YSI (Pmmn) / rVV10 / unit cell volume (6 atoms) 204.0 Å³
RbBeI3 (C2/m) / PET-OMAD-S (machine-learned potential) / cell volume (Z = 4) 749.2 Å³
aluminium monoxycarbide (Al2CO) (P-4m2) / DFT (LDA) / unit cell volume 43.88 Å³ / number of formula units Z 1 / volume per atom 10.97 Å³
L12 PtNi3 (Pm-3m) / optPBE-vdW / unit cell volume 49.39 Å³ / number of atoms in the cell 4 / volume per atom 12.35 Å³
MgSnP2 (I-42d) / r²SCANh / unit-cell volume 397.8 Å³ / number of atoms in the cell 16
CuAg3Cd2Ge2S2Te6 (P1) / MACE-MPA-0 (machine-learned potential) / volume of the unit cell (16 atoms) 477.4 Å³ / volume per atom 29.84 Å³
K6TeS2 (Immm) / DFT-HSE06 / unit cell volume (18 atoms) 679.3 Å³
BaSrScNbO6 (P4/nmm) / DFT-PBE / volume of the conventional unit cell 280.7 Å³ / number of atoms in the cell 20
Ir2CoPdSi8 (R-3m) / MACE-MPA-0 (machine-learned potential) / unit cell volume (hexagonal axes) 544.9 Å³ / number of formula units Z 3
RbCaMn2I8 (P-3) / r²SCAN+U+rVV10 / unit-cell volume (Z = 1) 494.0 Å³ / volume per atom 41.17 Å³
FeCoPdNi (R3m) / DFT-PBE / volume of the conventional unit cell (hexagonal axes) 149.5 Å³ / number of formula units Z 3
Sr2SnO4 (Cmce) / r²SCANh / volume of the conventional unit cell (28 atoms) 412.7 Å³
Cs2H2SSe (Pm) / DFT-PBEsol / volume of the unit cell (6 atoms) 186.1 Å³ / volume per atom 31.02 Å³
CePt3 (Pm-3m) / DFT-r2SCAN / cell volume V 71.28 Å³ / number of atoms in the cell 4
YAuIn5 (P4/mmm) / r²SCAN+SOC / volume of the unit cell 170.0 Å³ / number of formula units Z 1 / volume per atom 24.29 Å³
ScAg5 (P4/mmm) / DFT-PBEsol / volume of the unit cell (6 atoms) 105.0 Å³
Fe2IrB3 (R32) / PET-OMat-S (machine-learned potential) / cell volume (hexagonal axes) 163.4 Å³ / number of formula units Z 3
ordered AgInS0.5TeSe0.5 (C2) / PET-OMat-S (machine-learned potential) / volume of the conventional unit cell 493.0 Å³ / number of atoms in the cell 16
ordered InP0.2Sb0.8 (I-4) / DFT-HSE06 / volume of the conventional unit cell (20 atoms) 658.7 Å³
rubidium chlorate (RbClO3) (R3m) / RPBE (remark: it relaxed far from the starting structure) / conventional cell volume (hexagonal axes, 15 atoms) 352.2 Å³
Al2SeO6 (P21212) / DFT-HSE06 / unit cell volume 159.1 Å³ / number of formula units Z 2 / volume per atom 8.840 Å³
Cd2Zn4S2TeSe3 (Cm) / Stillinger-Weber (force field) / unit cell volume 587.0 Å³ / number of atoms in the cell 24 / volume per atom 24.46 Å³
InB6As7 (R3) / GFN1-xTB (tight binding) / conventional cell volume (hexagonal axes) 606.6 Å³ / number of formula units Z 3
CsCuCdS2 (I-4m2) / DFT-HSE06 / unit cell volume (Z = 2) 253.2 Å³
CaSb2F12 (C2) / r²SCAN+D3(BJ) / volume of the conventional unit cell 431.6 Å³ / number of formula units Z 2
CaTi2O5 (Pmmn) / DFT-PBEsol / cell volume 203.2 Å³ / number of formula units Z 2
calcium metavanadate (CaV2O6) (C2/m) / DFT-HSE06 / conventional cell volume (Z = 2) 272.6 Å³
ordered NiP0.5As0.5 (P-6m2) / BLYP / unit cell volume 58.24 Å³ / number of atoms in the cell 4
K2NiF4-type Ba2ZrO4 / rigid-ion Morse (force field) / unit cell volume (Z = 2) 238.5 Å³
CuC5 (Cmmm) / r²SCAN+rVV10 / conventional cell volume 319.9 Å³ / number of atoms in the cell 24 / volume per atom 13.33 Å³
V2IrC (P63/mmc) / DFT-PBEsol / conventional cell volume (Z = 2) 89.58 Å³ / volume per atom 11.20 Å³
Cd3Zn3S4Se2 (P3m1) / PET-MAD-S 1.6 (machine-learned potential) / unit-cell volume (Z = 1) 281.3 Å³ / volume per atom 23.44 Å³